Calculated properties

compound  space group  method  remark  result
SrMg2O3  Immm  mBEEF  -  cell volume V (12 atoms) 147.4 Å³; volume per atom 12.28 Å³
tetragonal Sn2Cs3Br7  I4/mmm  r2SCAN+rVV10  -  cell volume V 972.0 Å³; number of atoms in the cell 24
hexagonal barium telluride  P63/mmc  DFT-r2SCAN  -  cell volume V 175.1 Å³; number of formula units Z 2; volume per atom 43.78 Å³
orthorhombic AgCoTa  Cmcm  DFT-r2SCAN  -  cell volume V (Z = 4) 183.7 Å³
alpha-PbO  P4/nmm  rev-vdW-DF2  -  cell volume V 81.94 Å³; number of formula units Z 2
Cu2V2O7  C2/m  PET-OMat-S (machine-learned potential)  -  cell volume V (Z = 2) 329.3 Å³
trigonal ZnCaO2  P3m1  DFT-PBEsol  -  cell volume V 172.6 Å³; number of formula units Z 3
RbCsAg4P2  I-4m2  DFT-PBEsol  -  cell volume V 499.9 Å³; number of formula units Z 2
(CNCl)4(CCl4)  I-4  r2SCAN+D4  -  cell volume V (34 atoms) 794.6 Å³; volume per atom 23.37 Å³
rhombohedral ordered YGa0.5In0.5N2  R3m  MACE-MPA-0+D3(BJ) (machine-learned potential)  -  cell volume V (hexagonal axes, 24 atoms) 306.6 Å³; volume per atom 12.78 Å³
orthorhombic BaSbO2Cl  Cmcm  DFT-r2SCAN  -  cell volume V 421.2 Å³; number of formula units Z 4; volume per atom 21.06 Å³
tetragonal Bi3Sr2K5  I4/mmm  DFT-PBEsol  -  cell volume V (Z = 2) 856.0 Å³
rhombohedral NpGaIn2Cl6  R3  r2SCAN+rVV10  -  cell volume V (hexagonal axes) 885.6 Å³; number of atoms in the cell 30
orthorhombic Mo6B3C  Amm2  DFT-HSE06  -  cell volume V (Z = 2) 220.8 Å³; volume per atom 11.04 Å³
tetragonal CoPtFe3Mn3  P4mm  DFT-PBEsol  doubtful  cell volume V 88.51 Å³; number of atoms in the cell 8
A15 Ti3Ir  Pm-3n  GAM  -  cell volume V (8 atoms) 126.0 Å³